| Crystal | Symmetry | Case | Theory | Result |
|---|---|---|---|---|
| Mg3Se2S | Cmc21, No. 36 | (010) face | r²SCAN | surface energy γ 0.54 J m⁻² |
| CaMgSe2 | R-3m, No. 166 | - | GGA-PBEsol | electron band mass 0.41 m₀ |
| CaFe2I8 | C2/m, No. 12 | - | r²SCAN+U+rVV10 | formation energy from the elements -0.66 eV atom⁻¹ |
| Ti8CN7 | Fm-3m | dilute Ta solute on Ti's site | r²SCAN | solution energy referenced to the solute chemical potential at saturation 0.61 eV; ΔV 2.7 Å³ per solute atom |